[r²SCAN+U+rVV10 shifted to the HSE06 gap] TiZrBr4 (space group #8): refractive index at 589 nm (along b) = 2.73, refractive index at 589 nm (perpendicular to the bc plane) = 2.23, refractive index at 589 nm (along c) = 3.29
[r²SCAN+U shifted to the HSE06 gap] Mn2UNpO8 (space group Cmmm): refractive index at 589 nm (along a) = 2.70, refractive index at 589 nm (along b) = 1.46, refractive index at 589 nm (along c) = 3.24
[r²SCAN shifted to the HSE06 gap] CmSeCl (space group #62): refractive index at 589 nm (along a) = 2.83, refractive index at 589 nm (along b) = 2.86, refractive index at 589 nm (along c) = 2.73
[r²SCAN+rVV10 shifted to the HSE06 gap] Tl2CdSnS4 (space group I-42m): refractive index at 589 nm (across c) = 2.93, refractive index at 589 nm (along c) = 3.05